First-principles data

Q: What does a learned potential give for amorphous As17Ge5Te78?
A: The volumetric mass density is 5.548 g/cc, the atomic number density is 28.830 atoms/nm³ and the mean coordination number ⟨r⟩ is 2.536.

Q: What does r2SCAN shifted to the HSE06 gap give for Pd2As2O7 in C2/m?
A: The calculated absorption onset relative to the band gap is 0.29 eV, the absorption threshold for vertical transitions at α = 10 μm⁻¹ is 3.14 eV, the direct absorption coefficient at 589 nm is 0.00 per μm and the theoretical maximum power conversion efficiency of a 0.5 μm thick solar cell from direct absorption is 5.7 %.

Q: What does PBEsol give for Sc3PTe2 in I4/mmm?
A: The min. optical phonon freq. at Γ (imag. as negative) is 56.20 cm⁻¹.

Task: estimate the r²SCAN result for monoclinic Ag5AsSe6 in No. 12.
Answer: D(EF) 0.52 per eV per atom

Q: What does r²SCAN give for cubic ZnPtY4 in No. 216?
A: The ΔHf is -0.61 eV atom⁻¹.

Task: estimate the r²SCAN result for cubic Al2RhTi3C in No. 227.
Answer: bulk modulus B0 178 GPa

Task: estimate the r²SCAN result for K3Zn2Cl2F5 in I4/mmm.
Answer: me* in the ab plane 0.52 m_0 and electron m* (∥ c) 0.46 m_0

Q: What does r²SCAN give for cubic ScCoTe in No. 216?
A: The effective mass of electrons is 1.00 m_0.

Task: estimate the r2SCAN+rVV10 result for hexagonal AgCaSb(10-10) surface in No. 186 (top layer half a layer of Ca, then AgSb, from the bulk band edges).
Answer: surface ionization energy 2.05 eV

Q: What does r2SCAN0 give for rhombohedral SnGeBi2Te5 in No. 160 ([1-100] axis strained by +2.4%, remaining dimensions unchanged)?
A: The calculated energy band gap is 0.76 eV.

Task: estimate the r²SCAN result for orthorhombic Au2Rh2La3Ge4 in No. 71.
Answer: ħω_p 3.27 eV, √⟨v_F²⟩ 4.02 ×10⁵ m/s, resistivity–mean free path product (ρλ) 19.7 ×10⁻¹⁶ Ω m², minimum plasma frequency 2.83 eV, Drude plasma energy (maximum over directions) 3.68 eV and ρλ along the most favorable axis 18.3 ×10⁻¹⁶ Ω m²

Q: What does r²SCAN give for a neutral Y vacancy (VY) in tetragonal AuRu3Y4 in No. 123 (Wyckoff site 2g, x = 0, y = 0, z = 0.36, yttrium-rich environment) (remark: ends as Ru on Y's site beside a vacancy of Ru)?
A: The defect formation energy is 3.30 eV.

Q: What does r2SCAN+rVV10 with HSE06 band edges give for the 2D heterostructure MoSeTe/MoTeS (remark: unreliable, as it has next to no gap)?
A: The conduction-band offset (top layer minus the bottom layer) is 1.194 eV.

Q: What does HSE06 give for orthorhombic Cu4Ni3Ru in No. 35 (+2.25% shear deformation between [010] and [100])?
A: The net magnetization is 0.51 Bohr magnetons per atom.

Task: estimate the r²SCAN result for rhombohedral BiSb3 in No. 160.
Answer: ρ_calc 7.24 g/cc, E_compound − E_competing phases 8 meV atom⁻¹, cohesive energy (E_coh) 2.48 eV atom⁻¹ and electronic DOS g(EF) 0.058 per eV per atom

Q: What does r²SCAN give for orthorhombic AlAuAg4 in No. 65?
A: The ħω_p is 7.52 eV, the √⟨v_F²⟩ is 11.6 ×10⁵ m/s, the resistivity–mean free path product (ρλ) is 10.6 ×10⁻¹⁶ Ω m², the minimum plasma frequency is 7.06 eV, the Drude plasma energy (maximum over directions) is 7.92 eV and the ρλ along the most favorable axis is 9.59 ×10⁻¹⁶ Ω m².

Task: estimate the r2SCAN shifted to the HSE06 gap result for hexagonal InMnY3S7 in No. 173.
Answer: absorption threshold for vertical transitions at α = 1 μm⁻¹ 3.02 eV, calculated absorption onset relative to the band gap 0.11 eV, absorption threshold for vertical transitions at α = 10 μm⁻¹ 3.90 eV, direct absorption coefficient at 589 nm 0.00 per μm and theoretical maximum power conversion efficiency of a 0.5 μm thick solar cell from direct absorption 4.1 %

Task: estimate the r2SCAN with spin–orbit coupling result for positive charge carriers (holes) in orthorhombic Zr2HfN4 in No. 63 (remark: The undoped crystal's own electrons and holes change the coefficient by 10 μV/K or more up to 10¹⁸ per cm³ at 300 K, up to 10¹⁹ at 600 K and up to 10²⁰ at 900 K, and the second set's often at heavier doping and lower temperature too. Those values, of which some even have their sign reversed, hang on the gap, and on giving electrons and holes the same relaxation time. r2SCAN usually makes a gap too narrow. HSE06 gives these bands a gap of 0.71 eV).
Answer: largest ratio of power factor to scattering time at 300 K 8.0 ×10¹⁰ W/(m K² s), largest ratio of power factor to scattering time at 600 K 21 ×10¹⁰ W/(m K² s) and largest ratio of power factor to scattering time at 900 K 38 ×10¹⁰ W/(m K² s)

Task: estimate the PBEsol result for tetragonal NiCoCaGe2 in No. 131.
Answer: bulk modulus B0 101 GPa

Task: estimate the r²SCAN result for monoclinic Mo2Nb3Ti2 in No. 12.
Answer: average Bader charge of Ti 0.95 e, average Bader charge of Nb -0.10 e and average Bader charge of Mo -0.80 e

Task: estimate the r²SCAN result for tetragonal BeHoSi in No. 129.
Answer: ΔHf -0.52 eV atom⁻¹

Task: estimate the rVV10 result for trigonal Ti3S2Se4 in No. 156.
Answer: min. optical phonon freq. at Γ (imag. as negative) 25.17 cm⁻¹

Q: What does r2SCAN+SOC give for Cu2ZnIn2Se5 in Cm?
A: The calculated energy band gap is 0.00 eV.

Q: What does a dielectric-dependent hybrid with spin–orbit coupling give for an AgTa0.75Nb0.25O3/KTaO3 heterostructure, (001) orientation, at the in-plane lattice constant of K0.5Na0.5Nb0.5Sb0.5O3?
A: The valence-band offset (first layer minus the second layer) is 0.802 eV, the calculated bandgap of the first layer is 2.904 eV and the calculated bandgap of the second layer is 3.836 eV.